Calculated properties

HSE06 (on a learned potential's structures, which DFT didn't relax again where its forces were small, with any size correction from that potential's own relaxations, and in HSE06's lattice) run on AgSbS (Pnma, #62) finished: Em(V_Ag) for 3D percolation (HSE06) = 1.073 eV